DFT results

r2SCAN shifted to the HSE06 gap predicts that RbClF4 (C2/c) has a n (λ = 589 nm, E at 3° to c) of 1.56, an index of refraction along b at a wavelength of 589 nm of 1.59 and a refractive index at 589 nm nearly parallel to a* of 1.76. r2SCAN+U shifted to the HSE06 gap gives V2Si4O11 (P-1) a refractive index for 589 nm light polarised at an angle of 37° to the b-axis of 1.68, a refractive index at 589 nm for light polarized at 31° to a of 1.75 and a n (λ = 589 nm, E at 18° to c) of 1.83. r2SCAN shifted to the HSE06 gap gives BaCuOsO6 (C2) a refractive index at 589 nm for light polarized at 19° to a of 2.03, a n (λ = 589 nm, E at 23° to c) of 2.51 and an index of refraction along b at a wavelength of 589 nm of 3.08. r2SCAN+rVV10 shifted to the HSE06 gap gives (H3O)2SO4·6H2O (Cc) a refractive index n for 589 nm light polarised normal to (001) of 1.42, an index of refraction along b at a wavelength of 589 nm of 1.45 and an index of refraction along a at a wavelength of 589 nm of 1.45. r2SCAN+rVV10 shifted to the HSE06 gap predicts that PbIBr (Pnma) has an index of refraction along a at a wavelength of 589 nm of 2.70, an index of refraction along b at a wavelength of 589 nm of 2.83 and a c-axis refractive index at 589 nm of 2.65. r2SCAN shifted to the HSE06 gap gives Cu2O3 (R-3c) a refractive index for 589 nm light polarised normal to the c axis of 5.57 and a c-axis refractive index at 589 nm of 5.10. r2SCAN shifted to the HSE06 gap gives Li3Dy2HoSe6 (C2/m) a refractive index n for 589 nm light polarised normal to (001) of 2.54, an index of refraction along b at a wavelength of 589 nm of 2.69 and an index of refraction along a at a wavelength of 589 nm of 2.69. r2SCAN+rVV10 shifted to the HSE06 gap predicts that RbAgS3 (C2/c) has a n (λ = 589 nm, E at 26° to c) of 2.25, an index of refraction along b at a wavelength of 589 nm of 2.42 and a refractive index at 589 nm for light polarized at 44° to a of 2.99. r2SCAN shifted to the HSE06 gap predicts that CaGeSe2 (Pmc2_1) has an index of refraction along a at a wavelength of 589 nm of 4.29, an index of refraction along b at a wavelength of 589 nm of 3.59 and a c-axis refractive index at 589 nm of 3.38. r2SCAN shifted to the HSE06 gap gives SrCaGe2O6 (C2/c) a refractive index at 589 nm for light polarized at 33° to a of 1.73, an index of refraction along b at a wavelength of 589 nm of 1.75 and a n (λ = 589 nm, E at 41° to c) of 1.77. r2SCAN+rVV10 shifted to the HSE06 gap gives C6H6ClO2PSn (P-1) a refractive index for 589 nm light polarised at an angle of 45° to the b-axis of 1.77, a n (λ = 589 nm, E at 42° to c) of 1.96 and a refractive index at 589 nm for light polarized at 48° to a of 1.98. r2SCAN+rVV10 shifted to the HSE06 gap gives RbKIn2Cl8 (I-4) a refractive index for 589 nm light polarised normal to the c axis of 1.70 and a c-axis refractive index at 589 nm of 1.69. r2SCAN+rVV10 shifted to the HSE06 gap gives La2AtBr5 (Pm) a refractive index at 589 nm for light polarized at 3° to a of 2.14, a refractive index (589 nm, nearly ⊥ ab plane) of 2.20 and an index of refraction along b at a wavelength of 589 nm of 2.22. r2SCAN+rVV10 shifted to the HSE06 gap predicts that C20H13BrO5 (P-1) has a refractive index at 589 nm for light polarized at 31° to a of 1.61, a refractive index for 589 nm light polarised at an angle of 20° to the b-axis of 2.03 and a n (λ = 589 nm, E at 38° to c) of 2.33. r2SCAN shifted to the HSE06 gap predicts that potassium indium diphosphate (P2_1/c) has a n (λ = 589 nm, E at 32° to c) of 1.58, a refractive index at 589 nm for light polarized at 49° to a of 1.59 and an index of refraction along b at a wavelength of 589 nm of 1.59. r2SCAN shifted to the HSE06 gap gives LaGeN2 (C2/c) an index of refraction along b at a wavelength of 589 nm of 2.76, a refractive index at 589 nm for light polarized at 5° to a of 2.85 and a refractive index (589 nm, nearly ⊥ ab plane) of 3.00. r2SCAN shifted to the HSE06 gap gives AcO(NO3) (Pmmn) an index of refraction along a at a wavelength of 589 nm of 1.74, an index of refraction along b at a wavelength of 589 nm of 1.94 and a c-axis refractive index at 589 nm of 1.95. r2SCAN+rVV10 shifted to the HSE06 gap predicts that La4PN2Te2 (C2/m) has a refractive index (589 nm, nearly ⊥ ab plane) of 2.38, an index of refraction along b at a wavelength of 589 nm of 2.80 and a refractive index at 589 nm for light polarized at 6° to a of 3.00. r2SCAN shifted to the HSE06 gap gives Zn2InGaO5 (P63/mmc) a refractive index for 589 nm light polarised normal to the c axis of 1.97 and a c-axis refractive index at 589 nm of 1.96. r2SCAN shifted to the HSE06 gap predicts that AgPdGaO4 (Imma) has an index of refraction along a at a wavelength of 589 nm of 4.00, an index of refraction along b at a wavelength of 589 nm of 3.52 and a c-axis refractive index at 589 nm of 3.61. r2SCAN+U shifted to the HSE06 gap predicts that NiTeO4 (P2_1/c) has a n (λ = 589 nm, E at 20° to c) of 2.09, an index of refraction along b at a wavelength of 589 nm of 2.12 and a refractive index at 589 nm for light polarized at 43° to a of 2.20. r2SCAN+rVV10 shifted to the HSE06 gap predicts that AuInTe2 (P-1) has a refractive index at 589 nm for light polarized at 50° to a of 3.78, a n (λ = 589 nm, E at 30° to c) of 4.05 and a refractive index for 589 nm light polarised at an angle of 32° to the b-axis of 4.36. When In2S3 (γ, P-3m1) is measured, the refractive index is 2.84 (300 K, Sb-doped). r2SCAN+rVV10 shifted to the HSE06 gap gives In2S3 (P61) a refractive index for 589 nm light polarised normal to the c axis of 2.52 and a c-axis refractive index at 589 nm of 2.47. r2SCAN shifted to the HSE06 gap gives Rb2YGaSi4O12 (C2/c) a refractive index at 589 nm for light polarized at 21° to a of 1.58, an index of refraction along b at a wavelength of 589 nm of 1.59 and a n (λ = 589 nm, E at 54° to c) of 1.59. r2SCAN+rVV10 shifted to the HSE06 gap predicts that C11H9CuN2O6P (P-1) has a refractive index at 589 nm for light polarized at 39° to a of 1.58, a refractive index for 589 nm light polarised at an angle of 40° to the b-axis of 1.90 and a n (λ = 589 nm, E at 52° to c) of 1.99. r2SCAN+rVV10 shifted to the HSE06 gap predicts that HgNpS2 (P-3m1) has a refractive index for 589 nm light polarised normal to the c axis of 3.29 and a c-axis refractive index at 589 nm of 2.10. r2SCAN shifted to the HSE06 gap predicts that RbPuO(AsO4) (C2/c) has a refractive index at 589 nm normal to the bc plane of 1.75, an index of refraction along b at a wavelength of 589 nm of 1.80 and a c-axis refractive index at 589 nm of 2.16. r2SCAN+rVV10 shifted to the HSE06 gap predicts that PdC10N2H8Br2Cl2 (P-1) has a refractive index at 589 nm for light polarized at 46° to a of 1.67, a refractive index for 589 nm light polarised at an angle of 23° to the b-axis of 1.88 and a n (λ = 589 nm, E at 42° to c) of 2.07. r2SCAN shifted to the HSE06 gap gives RbNbO(P2O7) (P2_1/c) an index of refraction along b at a wavelength of 589 nm of 1.66, a refractive index at 589 nm for light polarized at 11° to a of 1.68 and a n (λ = 589 nm, E at 12° to c) of 1.71. r2SCAN+rVV10 shifted to the HSE06 gap gives Ca(NH3)(H5BN)2 (P2_1/c) a n (λ = 589 nm, E at 15° to c) of 1.62, an index of refraction along b at a wavelength of 589 nm of 1.62 and a refractive index at 589 nm for light polarized at 42° to a of 1.64. r2SCAN+rVV10 shifted to the HSE06 gap gives K2GaSb2 (Pnma) an index of refraction along a at a wavelength of 589 nm of 4.74, an index of refraction along b at a wavelength of 589 nm of 2.50 and a c-axis refractive index at 589 nm of 3.36. r2SCAN+rVV10 shifted to the HSE06 gap predicts that CsGdS2 (P63/mmc) has a refractive index for 589 nm light polarised normal to the c axis of 2.33 and a c-axis refractive index at 589 nm of 2.25.